Computed values

1. As4BaCaMn4 (Pm, no. 6), +2% biaxial strain parallel to (001): DFT-PBEsol longest Ca bond length in the first coordination shell 3.241 Å, relative change in the (001) interplanar spacing -1.165 %